DFT results

## ordered NiSn<sub>1.25</sub>Ge<sub>0.75</sub> (P-43m, cubic), +0.8% strain applied along the [001] axis
PET-OMat-S (machine-learned potential) results
softest optical mode frequency at q = 0 (negative if unstable): 35.89 cm^-1

## Ca<sub>8</sub>La<sub>8</sub>Co<sub>7</sub>PdNb<sub>8</sub>O<sub>48</sub> (P1, triclinic)
r2SCAN+U results
cell volume per atom: 12.5 A^3/atom

## InGa<sub>2</sub>BSb<sub>3</sub>P (Cm, monoclinic), +2% isotropic strain within the (010) plane
r2SCAN meta-GGA results
remark: doubtful: the k-mesh, or the interpolation on it, may be too coarse; without LO-TO splitting
highest phonon wavenumber at q = 0 (without LO–TO splitting): 546 cm^-1

## Rb<sub>3</sub>Y<sub>2</sub>ScSe<sub>2</sub>S<sub>4</sub> (P-3m1, trigonal)
HSE06 hybrid DFT results
computed direct band gap: 3.18 eV

## 4H-SiC, chlorine-vacancy pair (ClC–VC)
HSE06 hybrid DFT results
remark: Cl_C–v_C(+5) may not be converged; shallow levels aren't counted
maximum stable defect charge q: 5 e

## UFe₂Ge₂ (I4/mmm)
r2SCAN meta-GGA results
average atomic basin volume of uranium from Bader analysis: 21.2 Å³
average atomic basin volume of iron from Bader analysis: 13.4 Å³
average atomic basin volume of germanium from Bader analysis: 18.5 Å³

## chalcopyrite MgSiAs<sub>2</sub>, strained +3.6% in shear between [001] and [100]
r2SCAN meta-GGA results
softest optical mode frequency at q = 0 (negative if unstable): 85.79 cm^-1
orientationally averaged electronic relative permittivity ε<sub>r</sub>,∞: 8.732
orientationally averaged refractive index in the long-wavelength limit: 2.955

## SrPd6Al4 (P-6m2)
r2SCAN meta-GGA results
reflectivity at 450 nm: 49 %
reflectivity at 550 nm: 53 %
reflectivity at 633 nm: 58 %
reflectivity at 650 nm: 60 %

## CaMgP<sub>2</sub>O<sub>7</sub> (P-1, triclinic)
r2SCAN meta-GGA results
elastic constant C<sub>45</sub>: -13.3 GPa
elastic constant C<sub>46</sub>: -0.4 GPa
elastic constant C<sub>56</sub>: 5.5 GPa

## AgGaP<sub>2</sub>Se<sub>6</sub> (P-31c, trigonal)
r2SCAN+rVV10 results
elastic constant C<sub>11</sub>: 96.3 GPa
elastic constant C<sub>12</sub>: 38.7 GPa
elastic constant C<sub>13</sub>: 8.3 GPa
elastic constant C<sub>33</sub>: 31.8 GPa
elastic constant C<sub>44</sub>: 8.0 GPa
elastic constant C<sub>15</sub>: -2.1 GPa

## NaCu3Ru4O12 (Im-3)
r2SCAN meta-GGA results
Na RMS displacement per axis at 298 K: 0.119 Å
Cu RMS displacement per axis at 298 K: 0.061 Å
Ru RMS displacement per axis at 298 K: 0.049 Å
O RMS displacement per axis at 298 K: 0.075 Å

## BaEr<sub>2</sub>CuO<sub>5</sub> (Pnma, orthorhombic)
revPBE results
remark: in its own antiferromagnetic order; 4f moments left out
net spin moment: 0.00 μ_B/atom

## CdZn2Se3 (Cc), Au on Cd's site
the study of a defect (r2SCAN+rVV10, against HSE06's band edges, with one trapped carrier's self-interaction removed) results
formation energy of the defect with the Fermi level at mid-gap, under growth conditions that favour it: 0.90 eV
defect formation energy E<sub>f</sub> (most stable site, E<sub>F</sub> at mid-gap, growth conditions favoring the defect): 0.90 eV

## Li<sub>3</sub>AgH<sub>4</sub>Se<sub>2</sub>S<sub>2</sub> (P2, monoclinic), superlattice period 2 + 2
HSE06 hybrid DFT results
formation energy: -0.63 eV per atom

## Sr2NF (R-3m)
r2SCAN meta-GGA results
n-type DOS effective mass: 0.38 m_0
electron effective density of states (Nc) at 300 K: 5.9e+18 cm⁻³
gap to the next-higher conduction band: 2.83 eV
effective mass (holes): 6.5 m_0
density-of-states mass m<sub>d</sub>* for holes: 22 m_0
valence-band effective DOS at 300 K: 2.6e+21 cm⁻³

## ordered Mg<sub>0.75</sub>Zn<sub>0.25</sub>O (P4/mmm, tetragonal), -3% strain applied along the [100] axis
r2SCAN meta-GGA results
computed direct gap E<sub>g</sub>,dir: 4.341 eV